First-principles data

| Compound | Symmetry | Method | Remark | Total-energy difference E − E(ordered P312) [meV atom⁻¹] |
|---|---|---|---|---|
| BaCuTeO6 | P-31c | MS-PBEl | doubtful: it includes the strain energy of another functional's geometry | -0.595 |